Co1 Ir1 Rh6 [P4/mmm] by r²SCAN -> bulk modulus 275 GPa
O5 Sn2 Zn1 [Cmcm], (001) slab, outermost layer half a plane of ZnO, subsurface O, from the bulk band edges by r²SCAN -> surface ionization energy 7.1 eV